First-principles data

Within PBE+D3(BJ), S2 V1 [R-3m, #166] is found to have a cell volume (hexagonal axes) of 148.1 Å³ and a number of atoms in the cell of 9.
Within GGA-PBEsol, Ba1 Mn1 O4 Sr1 [I4mm, #107] is found to have a cell volume of 186.9 Å³, a number of atoms in the cell of 14 and a volume per atom of 13.35 Å³.
Within HSE, Cu1 Ge1 Lu1 [P6_3mc, #186] is found to have a cell volume of 108.4 Å³, a number of atoms in the cell of 6 and a volume per atom of 18.07 Å³.
KTaO3 [P4mm] was studied in GGA-PBEsol, where its cell volume (Z = 1) equals 63.29 Å³.
Ag3 Y1 [Pm-3n, #223] was studied in r²SCAN, where its cell volume equals 160.2 Å³ and its number of atoms in the cell equals 8.
Within r²SCAN+SOC, Hf2Ti2N3 [Imm2] is found to have a cell volume (14 atoms) of 169.3 Å³ and a volume per atom of 12.09 Å³.
Ag1 Ga2 Ta1 [Fmmm, #69] was studied in MACE-MPA-0 (machine-learned potential), where its cell volume (Z = 4) equals 270.0 Å³ and its volume per atom equals 16.87 Å³.
Within r²SCAN, N5 Sc1 Zr4 [I4/m, #87] is found to have a cell volume (Z = 2) of 238.2 Å³.
Within r²SCAN, L12 Cu3Ag [Pm-3m, #221] is found to have a cell volume of 51.76 Å³ and a number of atoms in the cell of 4.
Within GFN1-xTB (tight binding), Ge1 Sn1 [P6_3mc, #186] is found to have a cell volume (4 atoms) of 113.1 Å³.
Within GGA-PBEsol, As1 Be1 P1 Rb4 [Cm, #8] is found to have a cell volume of 1516 Å³ and a number of atoms in the cell of 42.
Within r²SCAN+rVV10, Ir1 Nb1 Ni1 Pt1 [Pmmm, #47] is found to have a cell volume of 56.62 Å³ and a number of formula units Z of 1.